crystal	space group	method	volume of the unit cell (hexagonal axes, 24 atoms) [Å³]
F6LiRu	R-3	r²SCAN	295.8